| Compound | Symmetry | Functional | Remark | Result | experimental value |
|---|---|---|---|---|---|
| Sc2Si2O7 | P21/c | r2SCAN+rVV10 | - | density 3.45 g/cm³; energy above competing phases -32 meV/atom; cohesive energy 6.94 eV/atom | Sc2Si2O7 (C2/m): density 3.39 g/cm³ |
| F6 Ni1 Pd2 | P21/c, no. 14 | r2SCAN+U+rVV10 | - | density 5.61 g/cm³; energy above competing phases 21 meV/atom | - |
| Bi1 Mo1 O3 | R3c, no. 161 | r2SCAN+U | - | density 8.57 g/cm³; energy above competing phases 73 meV/atom | - |
| WO3 | I-42d | r2SCAN meta-GGA | - | density 5.71 g/cm³; energy above competing phases 25 meV/atom; cohesive energy 6.41 eV/atom | WO3 (P21/c): density 7.16 g/cm³, cohesive energy 2439.8 kJ/mol (standard enthalpy of atomisation at 298 K) |
| Co13 Ge3 | Pm-3m, no. 221 | r2SCAN meta-GGA | - | density 9.04 g/cm³; cohesive energy 4.57 eV/atom; states at Fermi level 0.68 per eV per atom | - |
| Ag1 Cs2 Zn2 | R-3m, no. 166 | r2SCAN meta-GGA | - | density 3.96 g/cm³; energy above competing phases 37 meV/atom; cohesive energy 1.43 eV/atom; states at Fermi level 0.57 per eV per atom | - |
| In2 Mg2 Se5 | P-3m1, no. 164 | r2SCAN meta-GGA | - | density 4.73 g/cm³; energy above competing phases 15 meV/atom; cohesive energy 3.36 eV/atom | - |
| Sr4InGe | C2/c | r2SCAN meta-GGA | - | density 3.82 g/cm³ | - |
| B2 Re1 Ti2 | P4/mbm, no. 127 | r2SCAN meta-GGA | - | density 9.07 g/cm³; energy above competing phases -46 meV/atom; cohesive energy 6.72 eV/atom; states at Fermi level 0.21 per eV per atom | - |
| silicon-selenium glass (11 at.% Si and 89 at.% Se) | - | r2SCAN+rVV10 | a learned potential made the glass | density 3.95 g/cm³ | - |
| Hg4 K7 Te4 Tl1 | P-43m, no. 215 | r2SCAN+rVV10 | - | density 5.47 g/cm³; cohesive energy 2.18 eV/atom | - |
| La1 Mo1 N3 | P31c, no. 159 | r2SCAN meta-GGA | - | density 6.55 g/cm³; energy above competing phases 109 meV/atom; cohesive energy 5.78 eV/atom | - |
| N6 Si2 Ti3 | P-3m1, no. 164 | r2SCAN meta-GGA | - | density 4.15 g/cm³; energy above competing phases 94 meV/atom; cohesive energy 6.27 eV/atom; states at Fermi level 0.23 per eV per atom | - |
| non-crystalline zirconium-titanium-boron (63 at.% Zr, 17 at.% Ti and 20 at.% B) | - | r2SCAN meta-GGA | a learned potential made the glass | density 6.015 g/cm³; mean coordination 11.81; mean bond length 2.966 Å; formation energy -0.095 eV/atom | - |
| Ag2 Al1 In1 Te4 | I-4, no. 82 | r2SCAN+rVV10 | - | density 5.65 g/cm³; energy above competing phases 0 meV/atom; cohesive energy 3.19 eV/atom | - |
| C4 Mg1 Sr1 | Cmmm, no. 65 | r2SCAN meta-GGA | - | density 2.597 g/cm³; mean distance to the nearest neighbour 1.649 Å; lattice constant a 5.587 Å; lattice constant b 6.705 Å; lattice constant c 5.460 Å; mean distance from the Sr site to its 10 nearest neighbours 2.811 Å | - |